| crystal | space group | case | theory | remark | lattice thermal conductivity [W/(m K)] | isotopically pure lattice thermal conductivity [W/(m K)] | lattice thermal conductivity in 100 nm grains [W/(m K)] | lattice thermal diffusivity [mm²/s] | isochoric heat capacity [MJ/(m³ K)] | heat capacity weighted anharmonic linewidth percent of frequency |
|---|---|---|---|---|---|---|---|---|---|---|
| Ta5Ge3 | I4/mcm, No. 140 | at T = 600 K | r²SCAN | metallic, and in good metals electrons carry most of the heat; by r2SCAN, their part is 22 W/(m K) at 300 K; the lattice part leaves out scattering by electrons, so may be too high | 3.5 | 3.6 | 2.7 | 1.4 | 2.48 | 1.6 |
| Cs2Pt3Se4 | Fmmm, No. 69 | at T = 300 K | r²SCAN+rVV10 | - | 2.0 | 2.0 | 1.6 | 1.4 | 1.40 | 1.1 |